r2SCAN+rVV10 gives Rb3Y3PuTe8 (space group R-3m) a magnetic moment per atom of 0.0 μ_B/atom.
DFT-r2SCAN predicts that Sr7Ru8O24 (space group P4/mmm) has a shear modulus G of 86 GPa and an elastic modulus of 223 GPa.
DFT-r2SCAN gives YMoN3 (space group Cmcm) an average Y vibrational frequency ω_av of 171 cm-1, an average Mo vibrational frequency ω_av of 270 cm-1 and an average N vibrational frequency ω_av of 504 cm-1.
r2SCAN+DMFT on the frontier bands at 600 K with U = 1.3 eV predicts that MoSbO4 (space group Pna21) (u: 1.3, j: 0.3, bands: r2scan, kelvin: 600) has a single-axis instantaneous local moment (frontier-band DMFT) of 0.98 μ_B.
DFT-r2SCAN predicts that CaLaMg14 (space group P-6m2) has an average Bader volume of Ca of 16.6 Å³, an average Bader volume of La of 45.2 Å³ and an average Bader volume of Mg of 24.4 Å³.
DFT-r2SCAN predicts that Ta2P3 (space group P-6m2) (lattice fixed to that of Mo2P3) has a phonon contribution to the basal-plane electrical resistivity at room temperature of 72.33 μΩ-cm, an e-ph resistivity at room temperature (I ∥ c) of 94.97 μΩ-cm, an electron-phonon interaction constant lambda of 0.844 and an electronic MFP λ_e (T = 300 K) of 2.570 nm.
DD-RSH-CAM gives Ni on Si's site in 3C-SiC (space group F-43m) a zero-phonon energy for electron capture at a centre of charge 0 of 1.49 eV, a reorganization energy for electron capture by the q = 0 defect of 0.24 eV, a mean phonon energy of the q → q − 1 electron-capture transition with q = 0 of 75 meV, a lower bound on the Huang–Rhys factor S for electron capture in charge state 0 of 3.2, a classical energy barrier to non-radiative electron capture by the defect in charge state 0 of 1.62 eV and a free-to-bound emission peak (radiative electron capture, initial q = 0) of 1.25 eV.
DFT-r2SCAN gives PrPt4B (space group P6/mmm) a Pr 5d partial density of states at the Fermi level per eV per Pr atom of 0.39, a Pt 5d partial density of states at the Fermi level per eV per Pt atom of 0.19 and a B 2p partial density of states at the Fermi level per eV per B atom of 0.17.
DFT-r2SCAN gives hexagonal lithium iodate a mean Bader charge on lithium atoms of 0.91 e, a mean Bader charge on iodine atoms of 2.70 e and a mean Bader charge on oxygen atoms of -1.20 e.
DFT-r2SCAN gives Ho2Au2In (space group P4/mbm) a C11 of 134 GPa, a C12 of 76.3 GPa, a C13 of 76.2 GPa, a C33 of 118 GPa, a C44 of 48.4 GPa and a C66 of 42.5 GPa.
r2SCAN+rVV10 with HSE06 band edges predicts that MgF2(101) with a SiS2(100) overlayer has a VBM of SiS2 relative to MgF2 of 3.31 eV and a CBM of SiS2 relative to MgF2 of -2.44 eV.
r2SCAN+U+rVV10 gives Tl2MnI2Br2 (space group C2/m) an energy above the convex hull of 56 meV per atom, a mass density of 5.98 g/cm^3 and a DFT+SOC formation energy of -0.844 eV/atom.
DFT-r2SCAN predicts that ZrNbSnC (space group P-3m1) has a mean Bader charge on zirconium atoms of 1.59 e, a mean Bader charge on niobium atoms of 1.28 e, a mean Bader charge on tin atoms of -0.83 e and a mean Bader charge on carbon atoms of -2.04 e.
r2SCAN+SOC gives Ca2NiRh (space group R3m) an orbital contribution to the Ni magnetic moment with spins oriented along the c axis of 0.012 μ_B, an orbital contribution to the Rh magnetic moment with spins oriented along the c axis of 0.011 μ_B, an orbital moment per Ni atom (M ∥ a) of 0.017 μ_B and an orbital moment per Rh atom (M ∥ a) of 0.023 μ_B.
PET-OMat-S (machine-learned potential) predicts that ZnIn2SnAs4 (space group I-42m) has a lowest ω_opt(Γ) (< 0 if imaginary) of 54.14 cm-1.
DFT-r2SCAN gives AgTaS3 (space group Cmcm) a C44 of 50.9 GPa, a C55 of 57.7 GPa and a C66 of 10.1 GPa.
r2SCAN+rVV10 predicts that CuMnTe4 (space group P2/m) has a mean Bader charge on copper atoms of 0.20 e, a mean Bader charge on manganese atoms of 0.89 e and a mean Bader charge on tellurium atoms of -0.27 e.
HSE12s gives Ti2Ta4Nb(010) (space group P-1) (slab thickness = 18.3 Å) a DOS within ~0.2 eV of E_F of 1.055 states/eV per atom.
PET-MAD-S 1.6 (machine-learned potential) gives MgZr3 (space group I4/mmm) (-0.75% biaxial strain in the (001) plane) a lowest ω_opt(Γ) (< 0 if imaginary) of 74.23 cm-1.
r2SCAN+rVV10 gives Na3CeNp2Se6 (space group C2/m) a closest Np–Se contact distance of 2.95 Å, a closest Ce–Se contact distance of 2.97 Å and a closest Na–Se contact distance of 3.02 Å.
DFT-r2SCAN gives Tl2Ag2MnO6 (space group C2/m) an average electron effective mass of 0.47 m_0.
r2SCAN+SOC gives electrons in the conduction band of Ba2Y3Si2O8F5 (space group Pba2) a S (600 K, doping 1e+18 cm⁻³) of -512 μV K⁻¹, a S (600 K, doping 1e+19 cm⁻³) of -316 μV K⁻¹ and a S (600 K, doping 1e+20 cm⁻³) of -136 μV K⁻¹.
r2SCAN+rVV10 gives Tl2Ge2Se5 (space group C2/c) a K_0 of 21 GPa.
DFT (LDA) predicts that ordered Sr0.5Ca0.5Cu (space group Fm-3m) has a lowest ω_opt(Γ) (< 0 if imaginary) of 62.11 cm-1.